DFT results

hexagonal CrH [P63/mmc] | r2SCAN+D3 | cell volume V: 30.28 Å³ | number of formula units Z: 2
trigonal Ga3Se2S [P3m1] | PET-MAD-S 1.6+D3(BJ) (machine-learned potential) | cell volume V (12 atoms): 279.7 Å³
trigonal Mg5HgSe4Te2 [P3m1] | r2SCAN | cell volume V: 349.8 Å³ | number of formula units Z: 1 | volume per atom: 29.15 Å³
Al2SiO4F2 [Pnma] | r2SCAN | cell volume V: 343.4 Å³ | number of formula units Z: 4
K2MgCl4 [I4/mmm] | r2SCAN | cell volume V: 381.4 Å³ | number of formula units Z: 2
monoclinic BaMn15S16 [Cm] | r2SCAN | cell volume V (64 atoms): 1423 Å³
triclinic Cs2Hg3Sn2S8 [P-1] | r2SCAN+rVV10 | cell volume V (Z = 1): 435.3 Å³ | volume per atom: 29.02 Å³
Al2AsSb [P3m1] | PET-MAD-S 1.6 (machine-learned potential) | cell volume V: 104.8 Å³ | number of formula units Z: 1 | volume per atom: 26.19 Å³